Compound	Space group	Theory	Result
Al5P4As	Imm2, orthorhombic	GFN1-xTB (tight binding)	cell volume V 429.1 Å³; number of atoms in the cell 20
InCuSiSe4	I-4, tetragonal	r²SCAN	cell volume V (14 atoms) 352.8 Å³
GaIr2Ba3	Cm, monoclinic	r²SCAN	cell volume V 886.8 Å³; number of formula units Z 4
Sc5C	R-3m	MACE-MPA-0 (machine-learned potential)	cell volume V (hexagonal axes) 382.0 Å³; number of formula units Z 3
Li2SiN2	I4/mmm	GGA-PBEsol	cell volume V (Z = 2) 136.3 Å³
Ga3Cu2InO6	C2/m, monoclinic	N12	cell volume V (24 atoms) 278.7 Å³; volume per atom 11.61 Å³
InBa2SbSe5	Cmc21, orthorhombic	r2SCAN+rVV10	cell volume V 1077 Å³; number of formula units Z 4
Ru3NbTaTi	Amm2, orthorhombic	PET-OMAD-S (machine-learned potential)	cell volume V 180.3 Å³; number of formula units Z 2
Nb2TiZr3N6	Pm, monoclinic	GGA-PBE	cell volume V (12 atoms) 135.5 Å³; volume per atom 11.29 Å³
BaSrZrTaO6	F-43m	GGA-PBEsol	cell volume V (Z = 4) 551.5 Å³; volume per atom 13.79 Å³
ScB2N3	C2/m, monoclinic	rev-vdW-DF2	cell volume V (24 atoms) 213.8 Å³
Al4La3Ge2	C2/m, monoclinic	LDA	cell volume V 411.6 Å³; number of formula units Z 2
Mo5As2P3	P-6m2	HSE	cell volume V (10 atoms) 147.2 Å³
Al2H3P3O12	P1, triclinic	r²SCAN	cell volume V (Z = 1) 263.8 Å³
Ca6Se3O2	C2/m	r²SCAN	cell volume V (22 atoms) 499.6 Å³; volume per atom 22.71 Å³
Al2GaInP4	Cm, monoclinic	HSE	cell volume V (16 atoms) 346.9 Å³
Ru11Mo	R32, rhombohedral	GGA-PBE	cell volume V (hexagonal axes) 500.6 Å³; number of formula units Z 3
Sc4Si2N	I4/mmm	r²SCAN	cell volume V (14 atoms) 252.7 Å³; volume per atom 18.05 Å³
cubic Laves phase Fe2Zr	-	GGA-PBE	cell volume V 354.4 Å³; number of atoms in the cell 24
Zn9Ni3Zr	C2/m, monoclinic	r²SCAN	cell volume V 352.6 Å³; number of atoms in the cell 26
CuNiNb	Immm, orthorhombic	r²SCAN	cell volume V (Z = 4) 157.7 Å³
IrAg7	Fm-3m	r2SCAN+rVV10	cell volume V (Z = 4) 525.7 Å³; volume per atom 16.43 Å³
Tl2MoNaF6	Fm-3m, cubic	r2SCAN+rVV10	cell volume V (40 atoms) 621.4 Å³; volume per atom 15.53 Å³
Ga2O3	Ia-3	r²SCAN	cell volume V (80 atoms) 795.2 Å³
VNbP2	Imm2, orthorhombic	rVV10	cell volume V 121.0 Å³; number of formula units Z 2
SnMgTe2	P3m1, trigonal	GGA-PBEsol	cell volume V (Z = 1) 132.4 Å³
AlPrCaO4	I4mm, tetragonal	r²SCAN	cell volume V (Z = 2) 166.0 Å³; volume per atom 11.86 Å³
B2 RuTa	Pm-3m, cubic	r²SCAN	cell volume V (Z = 1) 31.56 Å³
Nb2SnBiS4	P3m1, trigonal	r2SCAN+rVV10	cell volume V 171.7 Å³; number of formula units Z 1; volume per atom 21.46 Å³
Ag2KSbS4	I-42m, tetragonal	r²SCAN	cell volume V (16 atoms) 406.4 Å³
AlInAg2O4	C2/c, monoclinic	r²SCAN	cell volume V 407.7 Å³; number of atoms in the cell 32
Pt2MnSc	P4/mmm, tetragonal	r²SCAN	cell volume V 63.72 Å³; number of formula units Z 1